1. Na3TeF [Pm-3m], under an applied pressure of 6 GPa: r2SCAN computed smallest direct gap 3.988 eV
2. ordered InP0.25As0.5Sb0.25 [P-4m2]: r2SCAN0 computed smallest direct gap 1.119 eV
3. strontium silicofluoride [R-3]: PBEsol computed smallest direct gap 7.216 eV
4. C14H16Ag2N6O8 [P-1], under an applied pressure of 4 GPa: HSE06+D3(BJ) computed smallest direct gap 4.060 eV
5. beryllium monoxide [P4_2/mnm], (001) in-plane biaxial strain of +1%: PBE0@PBE computed smallest direct gap 9.682 eV [measured: unstrained BeO (P63mc): band gap 10.5 eV]
6. hcp argon, under an applied pressure of 8 GPa: HSE06+D3 computed smallest direct gap 11.28 eV [measured: Ar (fcc, Fm-3m) at ambient pressure: band gap 14.19 eV]
7. Ca2BiNbO6 [C2/m]: LDA computed smallest direct gap 2.015 eV
8. Cs2LiScCl6 [Fm-3m]: PBEsol computed smallest direct gap 3.802 eV
9. ordered In0.2Ga0.2Al0.6As [Imm2], keeping the InGaAl3P5 lattice: r2SCAN computed smallest direct gap 1.583 eV
10. Sr2SbBr [P4/mmm]: r2SCAN+rVV10 computed smallest direct gap 0.263 eV
11. KY2NbO6 [C2/m]: LDA computed smallest direct gap 3.672 eV
12. In2SSe2 [Imm2]: HSE06 computed smallest direct gap 1.808 eV